When chalcopyrite AlCuS2 is calculated with DFT (r2SCAN), the unit cell volume (Z = 4) is 293.8 Å³.